| formula | method | remark | result |
|---|---|---|---|
| 1L-MoSSe (Se side down)/Al(111) interface | r2SCAN+rVV10 | - | unrelaxed work of adhesion 0.396 J m-2; height of the monolayer above the substrate surface 3.33 angstrom; contact work function 4.18 eV; change in vacuum level upon adsorption of the 2D material 0.900 eV |
| 1L-WSi<sub>2</sub>N<sub>4</sub>/CoSi<sub>2</sub>(111) interface | r2SCAN+rVV10 | - | unrelaxed work of adhesion 0.328 J m-2; height of the monolayer above the substrate surface 3.35 angstrom; contact work function 5.13 eV; change in vacuum level upon adsorption of the 2D material -0.391 eV |
| 1L-Bi<sub>2</sub>Te<sub>3</sub>/Ag(111) interface | r2SCAN+rVV10 | - | unrelaxed work of adhesion 0.798 J m-2; height of the monolayer above the substrate surface 2.63 angstrom; contact work function 4.54 eV; change in vacuum level upon adsorption of the 2D material -0.276 eV |
| 1L-WS<sub>2</sub>/TaN(110) interface | r2SCAN+rVV10 | - | unrelaxed work of adhesion 1.35 J m-2; height of the monolayer above the substrate surface 2.51 angstrom; contact work function 4.36 eV; change in vacuum level upon adsorption of the 2D material -0.0457 eV |
| 1L-WS<sub>2</sub>/Cd(0001) interface | r2SCAN+rVV10 | - | unrelaxed work of adhesion 0.451 J m-2; height of the monolayer above the substrate surface 3.22 angstrom; contact work function 3.83 eV; change in vacuum level upon adsorption of the 2D material 0.336 eV |
| 1L-ZrSe<sub>2</sub>/NiSi<sub>2</sub>(111) interface | r2SCAN+rVV10 | - | unrelaxed work of adhesion 0.709 J m-2; height of the monolayer above the substrate surface 2.55 angstrom; contact work function 4.74 eV |
| 1L-phosphorene/Al(110) interface | r2SCAN+rVV10 | - | unrelaxed work of adhesion 0.940 J m-2; height of the monolayer above the substrate surface 2.485 angstrom; contact work function 4.149 eV |
| 1L-phosphorene/ZrTe<sub>2</sub> interface | r2SCAN+rVV10 | - | unrelaxed work of adhesion 0.286 J m-2; height of the monolayer above the substrate surface 3.51 angstrom; contact work function 5.01 eV; change in vacuum level upon adsorption of the 2D material 0.0176 eV |
| monolayer BiOCl on Ag(110) | r2SCAN+rVV10 | - | unrelaxed work of adhesion 0.434 J m-2; height of the monolayer above the substrate surface 2.55 angstrom; contact work function 4.14 eV |
| monolayer ZrSe2 on IrTe2 | r2SCAN+rVV10 | - | unrelaxed work of adhesion 0.307 J m-2; height of the monolayer above the substrate surface 3.289 angstrom; contact work function 5.122 eV; change in vacuum level upon adsorption of the 2D material 0.070 eV |
| 1L-MoTe<sub>2</sub>/Pd(100) interface | r2SCAN+rVV10 | - | unrelaxed work of adhesion 1.74 J m-2; height of the monolayer above the substrate surface 2.34 angstrom; contact work function 5.18 eV; change in vacuum level upon adsorption of the 2D material -0.716 eV |
| 1L-ZrSe<sub>3</sub>/Ta(111) interface | r2SCAN+rVV10 | the sheet didn't stay whole | unrelaxed work of adhesion 5.79 J m-2; height of the monolayer above the substrate surface 1.38 angstrom; contact work function 3.84 eV; change in vacuum level upon adsorption of the 2D material 1.49 eV |
| monolayer Bi2Se3 on VS2 | r2SCAN+rVV10 | - | unrelaxed work of adhesion 0.273 J m-2; height of the monolayer above the substrate surface 3.24 angstrom; contact work function 5.66 eV |
| monolayer SnS2 on Ti(0001) | r2SCAN+rVV10 | the sheet didn't stay whole | unrelaxed work of adhesion 9.192 J m-2; height of the monolayer above the substrate surface 1.521 angstrom; contact work function 4.681 eV; change in vacuum level upon adsorption of the 2D material 1.395 eV |
| 1L-GaSe/Ti(10-10) interface | r2SCAN+rVV10 | the sheet didn't stay whole | unrelaxed work of adhesion 5.758 J m-2; height of the monolayer above the substrate surface 1.231 angstrom; contact work function 3.897 eV; change in vacuum level upon adsorption of the 2D material 1.354 eV |